{"compound": "Cd1 Se2 Te4 Zn5", "space_group": "P3m1", "method": "GGA-PBEsol", "unit cell volume (12 atoms) [Å³]": 324.1}
{"compound": "Co2 Si3", "space_group": "P-3m1", "method": "r²SCAN", "unit cell volume (5 atoms) [Å³]": 57.80}
{"compound": "ordered CdS₀.₅Se₀.₅", "space_group": "R3m", "method": "vdW-DF-cx", "unit cell volume (hexagonal axes) [Å³]": 317.6, "number of atoms in the cell": 12}
{"compound": "C1 N2 Nb3 Ta3", "space_group": "P3m1", "method": "PET-OMAD-S (machine-learned potential)", "unit cell volume [Å³]": 120.5, "number of atoms in the cell": 9}
{"compound": "ordered W₀.₆Mo₀.₄", "space_group": "C2/m", "method": "GGA-PBEsol", "unit cell volume [Å³]": 155.6, "number of atoms in the cell": 10}
{"compound": "Ge4 Hf1 N8 Si1", "space_group": "R3m", "method": "r²SCAN", "unit cell volume (hexagonal axes, Z = 3) [Å³]": 430.7}
{"compound": "AgSn2", "space_group": "P63/mmc", "method": "GGA-PBEsol", "unit cell volume [Å³]": 138.6, "number of formula units Z": 2}
{"compound": "SrNiPdSi", "space_group": "R3m", "method": "SOGGA", "unit cell volume (hexagonal axes) [Å³]": 230.9, "number of formula units Z": 3, "volume per atom [Å³]": 19.24}
{"compound": "CaPtBN", "space_group": "P4/nmm", "method": "LDA", "unit cell volume (Z = 2) [Å³]": 103.9, "volume per atom [Å³]": 12.99}
{"compound": "In1 N2 S1 Ti4", "space_group": "P-6m2", "method": "MS0", "unit cell volume [Å³]": 106.2, "number of formula units Z": 1, "volume per atom [Å³]": 13.27}
{"compound": "Ag1 La1 Pd4", "space_group": "F-43m", "method": "LDA", "unit cell volume (Z = 4) [Å³]": 416.0, "volume per atom [Å³]": 17.34}
{"compound": "Cl6 Hg1 Mn1 Rb2", "space_group": "R-3", "method": "HSE", "remark": "not the ground state", "unit cell volume (hexagonal axes, Z = 3) [Å³]": 832.4}
{"compound": "chalcopyrite cadmium germanium arsenide", "method": "GGA-PBEsol", "unit cell volume (16 atoms) [Å³]": 399.5}
{"compound": "Br1 I1 O1 Y2", "space_group": "C2/m", "method": "r2SCAN+D3(BJ)", "unit cell volume [Å³]": 548.6, "number of atoms in the cell": 20}
{"compound": "argyrodite Ag₈GeS₆", "method": "GGA-PBE", "remark": "it relaxed far from the starting structure", "unit cell volume [Å³]": 1252, "number of atoms in the cell": 60, "volume per atom [Å³]": 20.87}
{"compound": "chalcopyrite zinc tin arsenide", "space_group": "I-42d", "method": "MS1", "unit cell volume (16 atoms) [Å³]": 407.2}
{"compound": "Ge3 S1 Sn2 Te4", "space_group": "Cm", "method": "MACE-MPA-0 (machine-learned potential)", "unit cell volume [Å³]": 581.9, "number of formula units Z": 2, "volume per atom [Å³]": 29.09}
{"compound": "Al1 As1 Ga1 N1", "space_group": "Pm", "method": "GGA-PBE", "unit cell volume (Z = 2) [Å³]": 132.5}
{"compound": "Cd1 In4 S1 Sb4", "space_group": "R3m", "method": "GGA-PBEsol", "unit cell volume (hexagonal axes) [Å³]": 982.9, "number of formula units Z": 3}
{"compound": "Sc2ZrIn", "space_group": "I4/mmm", "method": "MACE-MPA-0 (machine-learned potential)", "unit cell volume (Z = 2) [Å³]": 182.0}
{"compound": "Co3 Mn2 Sn1", "space_group": "P-3m1", "method": "GGA-PBEsol", "unit cell volume (Z = 1) [Å³]": 73.63}
{"compound": "Co1 Ni2 Sn1", "space_group": "F-43m", "method": "revPBE", "remark": "not the ground state", "unit cell volume (16 atoms) [Å³]": 213.7}
{"compound": "La2Ni2GeSi", "space_group": "P-6m2", "method": "HSE", "unit cell volume [Å³]": 125.5, "number of atoms in the cell": 6, "volume per atom [Å³]": 20.92}
{"compound": "C4 N5 S3", "space_group": "P-1", "method": "HSE06+D3(BJ)", "unit cell volume [Å³]": 325.0, "number of formula units Z": 2}